{"compound": "Zr5Sb4", "space_group": "P63/mcm", "method": "r2SCAN", "average linear thermal expansion coefficient at 100 K [ppm/K]": 8.1, "average linear thermal expansion coefficient at 200 K [ppm/K]": 10.2, "average linear thermal expansion coefficient at 300 K [ppm/K]": 10.8, "average linear thermal expansion coefficient at 400 K [ppm/K]": 11.0, "average linear thermal expansion coefficient at 500 K [ppm/K]": 11.1, "average linear thermal expansion coefficient at 700 K [ppm/K]": 11.3}
{"compound": "V8Zn2C3N3", "space_group": "P-3m1", "method": "r2SCAN", "maximum ρλ over the transport axes [×10⁻¹⁶ Ω m²]": 162}
{"compound": "SnGe", "space_group": "P-3m1", "system": "at 2 GPa", "method": "r2SCAN", "lowest zone-centre optic mode frequency (negative when imaginary) [cm^-1]": 35.33}
{"compound": "Ba3La4O9", "space_group": "R3", "method": "r2SCAN", "static dielectric constant κ": 29}
{"compound": "Nb3Pt2", "space_group": "P6_3/mmc", "method": "r2SCAN", "cell length a [Å]": 3.988, "c lattice constant [Å]": 14.04, "D_calc [g/cc]": 11.49, "mean distance to the closest neighbouring atom [Å]": 2.659}
{"compound": "Sr2La2O5", "space_group": "Cmce", "system": "(201) surface", "method": "r2SCAN+rVV10", "E_surf [J/m^2]": 1.2}
{"compound": "MgZn3S4", "space_group": "Cm", "system": "Ga-on-Zn substitution (Ga_Zn) (site 1 of 3), substitution level 1/12", "method": "r2SCAN", "remark": "doubtful: the moment doesn't fit the electron count, so bands are partly filled on this k-mesh", "net μ_spin per cell [μ_B]": 0.778, "largest local magnetic moment (spin contribution) [μ_B]": 0.213}
{"compound": "ZrTi2Nb2", "space_group": "P2/c", "method": "r2SCAN", "average atomic basin volume of zirconium from Bader analysis [Å^3]": 18.3, "average atomic basin volume of titanium from Bader analysis [Å^3]": 14.1, "average atomic basin volume of niobium from Bader analysis [Å^3]": 23.5}
{"compound": "Zr4NbRu5", "space_group": "P4/mmm", "method": "r2SCAN", "remark": "metallic, and in good metals electrons carry most of the heat", "bulk-to-shear modulus ratio": 2.49, "vl [km s⁻¹]": 5.74, "transverse sound velocity [km s⁻¹]": 2.94, "vm [km s⁻¹]": 3.29, "T_Debye [K]": 381, "κ_min [W/m-K]": 0.98}
{"compound": "amorphous Ba0.8Be0.2O1 on 4H-SiC", "method": "r2SCAN", "remark": "a learned potential made the glass", "gate dielectric density [g/cc]": 4.88, "optical dielectric constant of the insulator": 3.43}
{"compound": "Sc6Pd5Pt", "space_group": "Immm", "method": "r2SCAN", "unscreened Drude plasma energy [eV]": 5.73, "unscreened plasma energy (minimum over polarisation directions) [eV]": 5.38, "lowest bulk plasmon energy [eV]": 10.78, "−ε′/ε″ (633 nm)": 0.98, "total solar absorptance of an opaque surface [%]": 37, "visible transmittance T_vis at a film thickness of 10 nm [%]": 59}
{"compound": "AgAlSe2", "space_group": "P-4m2", "system": "(001) biaxial strain, ε = -1.2%", "method": "LDA", "E(ε) − E(0) [meV/atom]": 1.336, "mean in-plane stress (negative in compression) [GPa]": -0.757}
{"compound": "YAuOS", "space_group": "P2221", "method": "r2SCAN shifted to the HSE06 gap", "threshold energy for direct absorption of 1 per micrometer [eV]": 3.29, "calculated absorption threshold measured from the band-gap energy [eV]": 0.30, "threshold energy for direct absorption of 10 per micrometer [eV]": 3.66, "direct optical absorption coefficient α at λ = 589 nm [per μm]": 0.00, "maximum theoretical PV efficiency for a 0.5-micrometer-thick absorber (direct absorption only) [%]": 2.1}
{"compound": "BaCuO2", "space_group": "P3_121", "method": "r2SCAN+U", "average atomic basin volume of barium from Bader analysis [Å^3]": 24.6, "average atomic basin volume of copper from Bader analysis [Å^3]": 12.4, "average atomic basin volume of oxygen from Bader analysis [Å^3]": 14.5}
{"compound": "bilayer with WSeTe on top of ZrSeS", "method": "r2SCAN+rVV10 with HSE06 band edges", "remark": "unreliable, as it has next to no gap", "conduction band step from ZrSeS to WSeTe [eV]": 1.38}
{"compound": "Rb3KLi2Y2(O2)F10", "space_group": "C2/c", "system": "element: O", "method": "the Bethe-Salpeter equation for an X-ray absorption spectrum (on r2SCAN's bands)", "Bethe–Salpeter O 1s photoabsorption cross section at the lowest-energy peak [Mb]": 5.80}
{"compound": "ZnGa5Al6Nb3O24", "space_group": "Cm", "method": "r2SCAN", "heat of formation [eV atom⁻¹]": -2.7}
{"compound": "Na3GdBr6", "space_group": "P2_1/c", "method": "r2SCAN+rVV10", "remark": "without LO-TO splitting", "highest-frequency Γ mode without LO–TO splitting [cm^-1]": 191}
{"compound": "Sr5In4Al", "space_group": "P4/mmm", "method": "r2SCAN", "DOS at the Fermi level [per eV per atom]": 0.51}
{"compound": "Y2In2AlN5", "space_group": "R-3m", "system": "+3% shear strain between [0001] and [11-20]", "method": "r2SCAN", "calculated min. direct gap [eV]": 2.038}
{"compound": "Cs2U2W2O13", "space_group": "P-1", "method": "r2SCAN", "C44 [GPa]": 39.3, "C55 [GPa]": 9.9, "C66 [GPa]": 16.2, "C14 [GPa]": 1.6, "C15 [GPa]": -2.8, "C16 [GPa]": -5.1}
{"compound": "Gd3ScO6", "space_group": "R-3", "method": "r2SCAN", "average phonon frequency of the Gd atoms [cm^-1]": 145, "average phonon frequency of the Sc atoms [cm^-1]": 283, "average phonon frequency of the O atoms [cm^-1]": 394}
{"compound": "La2Ni4AgAs3", "space_group": "P-4m2", "method": "r2SCAN", "shortest Ni–As distance [Å]": 2.35, "shortest Ni–Ag distance [Å]": 2.47, "shortest La–Ni distance [Å]": 3.14}
{"compound": "SrBiS2F", "space_group": "P4/nmm", "system": "neutral Bi-site vacancy (V_Bi), Bi-rich conditions", "method": "r2SCAN+rVV10", "remark": "ends as S on Bi's site beside a vacancy of S", "E_f [eV]": 2.8}
{"compound": "SrCaCoN2", "space_group": "C2/m", "method": "r2SCAN", "total magnetic moment per atom [μ_B/atom]": 0.0}
{"compound": "Cs2SiTeSe2", "space_group": "C2/m", "method": "r2SCAN+rVV10", "average volume per atom [A^3/atom]": 39}
{"compound": "Sr(N3)2", "space_group": "Fddd", "system": "conduction electrons", "method": "r2SCAN with spin–orbit coupling", "absolute Seebeck coefficient S(T = 300 K) at doping level N = 1e+18 cm⁻³ [μV/K]": -490, "absolute Seebeck coefficient S(T = 300 K) at doping level N = 1e+19 cm⁻³ [μV/K]": -294, "absolute Seebeck coefficient S(T = 300 K) at doping level N = 1e+20 cm⁻³ [μV/K]": -122, "absolute Seebeck coefficient S(T = 300 K) at doping level N = 1e+21 cm⁻³ [μV/K]": -32}
{"compound": "CdCrPa2O8", "space_group": "I-4", "method": "r2SCAN", "average Cd Bader charge [e]": 1.40, "average Cr Bader charge [e]": 2.04, "average Pa Bader charge [e]": 3.03, "average O Bader charge [e]": -1.19}
{"compound": "hexagonal CoO", "method": "r2SCAN+U", "total magnetic moment per atom [μ_B/atom]": 0.0}
{"compound": "BaSrCaMgCd2Sb2As2", "space_group": "Cm", "system": "2/2 superlattice", "method": "Hartree-Fock", "calculated band gap [eV]": 5.6}
{"compound": "AgAuO2", "space_group": "P2_1/c", "system": "interstitial H (H_i)", "method": "r2SCAN with HSE06 band edges", "(+/0) CTL above the VBM [eV]": 1.73, "(+/0) CTL below the CBM [eV]": 0.08}
{"compound": "SrAlIO6", "space_group": "P-31c", "method": "r2SCAN shifted to the HSE06 gap", "no(589 nm)": 1.79, "index of refraction for c-polarized light (589 nm)": 1.75}